compound  symmetry  functional  formation enthalpy [eV per atom]
BaBi2HfO6  R3  HSE06  -2.22